{"compound": "monoclinic NaFe(AsO4)(OH)", "space_group": "No. 9", "method": "r²SCAN+U", "net magnetic moment [μB/atom]": 0.00}
{"compound": "Dion–Jacobson CsBiNb2O7", "method": "DFT-HSE06", "net magnetic moment [μB/atom]": 0.00}
{"compound": "orthorhombic Na4FeO3", "space_group": "No. 59", "method": "DFT-r2SCAN", "net magnetic moment [μB/atom]": 0.00}
{"compound": "BaPtTe", "space_group": "P213", "method": "DFT-r2SCAN", "net magnetic moment [μB/atom]": 0.00}
{"compound": "tetragonal Ba2EuO2I2", "space_group": "No. 139", "method": "r²SCAN+rVV10", "remark": "the magnetic order is undecided", "net magnetic moment [μB/atom]": 1.00}
{"compound": "monoclinic B2SeS2", "space_group": "No. 11", "method": "DFT-r2SCAN", "net magnetic moment [μB/atom]": 0.00}
{"compound": "orthorhombic Fe2Sn3Sb", "space_group": "No. 42", "method": "DFT-PBE", "net magnetic moment [μB/atom]": 0.00}
{"compound": "tetragonal GdCo2S", "space_group": "No. 99", "method": "DFT-r2SCAN", "net magnetic moment [μB/atom]": 1.10}
{"compound": "monoclinic NiMo2O7", "space_group": "No. 4", "method": "DFT-PBE", "net magnetic moment [μB/atom]": 0.00}
{"compound": "tetragonal Co2InSe4", "space_group": "No. 111", "method": "DFT-r2SCAN", "net magnetic moment [μB/atom]": 0.00}
{"compound": "orthorhombic NiVO4", "space_group": "No. 63", "method": "PBE+U", "net magnetic moment [μB/atom]": 0.17}
{"compound": "NBrO3", "space_group": "Cm", "method": "r²SCAN+D4", "net magnetic moment [μB/atom]": 0.00}
{"compound": "tetragonal LiRh2P2", "space_group": "No. 139", "method": "DFT-r2SCAN", "net magnetic moment [μB/atom]": 0.00}
{"compound": "orthorhombic AgP3H6", "space_group": "No. 24", "method": "DFT-r2SCAN", "net magnetic moment [μB/atom]": 0.00}
{"compound": "trigonal LuRh3Pb2", "space_group": "No. 164", "method": "DFT-r2SCAN", "net magnetic moment [μB/atom]": 0.00}
{"compound": "trigonal LiCo(CO3)2", "space_group": "No. 163", "method": "DFT-r2SCAN", "net magnetic moment [μB/atom]": 0.00}
{"compound": "LiAlF4", "space_group": "Cccm", "method": "DFT-r2SCAN", "net magnetic moment [μB/atom]": 0.00}
{"compound": "Mn3(BF4)2F4", "space_group": "C2", "method": "r²SCAN+U", "net magnetic moment [μB/atom]": 0.00}
{"compound": "cubic Cs2PtHg", "space_group": "No. 225", "method": "DFT-PBE", "net magnetic moment [μB/atom]": 0.00}
{"compound": "trigonal BaCaCu2Si2", "space_group": "No. 164", "method": "DFT-r2SCAN", "net magnetic moment [μB/atom]": 0.00}
{"compound": "orthorhombic LaGdFeC2", "space_group": "No. 62", "method": "DFT-PBE", "net magnetic moment [μB/atom]": 1.52}
{"compound": "orthorhombic BaMg2O3", "space_group": "No. 71", "method": "DFT-r2SCAN", "net magnetic moment [μB/atom]": 0.00}
{"compound": "Th2SbN2", "space_group": "I4/mmm", "method": "DFT-r2SCAN", "net magnetic moment [μB/atom]": 0.00}
{"compound": "LiYS2", "space_group": "C2/m", "method": "DFT-HSE06", "net magnetic moment [μB/atom]": 0.00}
{"compound": "PbSn3", "space_group": "P-6m2", "method": "DFT-r2SCAN", "net magnetic moment [μB/atom]": 0.00}
{"compound": "rhombohedral Mn2OTe", "space_group": "No. 166", "method": "DFT-PBE", "net magnetic moment [μB/atom]": 0.00}
{"compound": "rhombohedral Mn6P2Se3", "space_group": "No. 160", "method": "DFT-r2SCAN", "net magnetic moment [μB/atom]": 0.00}
{"compound": "monoclinic CuNiF6", "space_group": "No. 14", "method": "r²SCAN+U", "net magnetic moment [μB/atom]": 0.12}
{"compound": "orthorhombic SmMn2SiC", "space_group": "No. 63", "method": "DFT-PBE", "remark": "4f moments left out", "net magnetic moment [μB/atom]": 0.54}
{"compound": "tetragonal CoNiAl2", "space_group": "No. 123", "method": "DFT-PBE", "net magnetic moment [μB/atom]": 0.19}
{"compound": "hexagonal NaBC", "space_group": "No. 194", "method": "DFT-r2SCAN", "net magnetic moment [μB/atom]": 0.00}
{"compound": "CsTlTe3", "space_group": "Pmmn", "method": "r²SCAN+rVV10", "net magnetic moment [μB/atom]": 0.00}